Simulation summary

According to r2SCAN+rVV10, MnSc2HfSe6 (space group P-3m1) has a net magnetization of 0.00 μ_B/atom.

At the r²SCAN level, YIn2CrS6 (space group R3) shows a net magnetization of 0.00 μ_B/atom.

At the r²SCAN level, AlN₂Y₃ (space group No. 194) shows a net magnetization of 0.00 μ_B/atom.

At the r2SCAN+rVV10 level, SrReN3 (space group Pbcm) shows a net magnetization of 0.00 μ_B/atom.

According to r²SCAN, AlN₃Ti₂V₂ (space group No. 194) has a net magnetization of 0.00 μ_B/atom.

At the LAK level, CuN₂Ni₇ (space group No. 123) (in the Mn₇CuN₂ lattice) shows a net magnetization of 0.41 μ_B/atom.

At the r²SCAN level, MoSi2 (space group Cccm) shows a net magnetization of 0.00 μ_B/atom.

According to HSE06, Cl₆Mn₂Pb (space group No. 162) (uniaxial [0001] strain of +1%) has a net magnetization of 1.11 μ_B/atom.